Simulation summary

## CuAmOSe (P4/nmm)
r²SCAN results
mean Bader effective charge Q<sub>B</sub> of Cu: 0.36 e
mean Bader effective charge Q<sub>B</sub> of Am: 1.92 e
mean Bader effective charge Q<sub>B</sub> of O: -1.30 e
mean Bader effective charge Q<sub>B</sub> of Se: -0.99 e